Computed values

Crystal & Space group & System & Theory & Remark & Magnetocrystalline anisotropy per atom (positive favours an easy axis over an easy plane) [meV/atom] & E$_{MCA}$/V (easy axis positive) [MJ/m³] \\
\hline
FeCo$_2$Ir$_2$ZnGa$_2$ & P4/mmm & 2 + 2 superlattice & PBEsol & doubtful & -0.206 & -2.659 \\